r²SCAN gives AlIn2P2Sb (space group #8) an electron band mass of 0.10 m_0.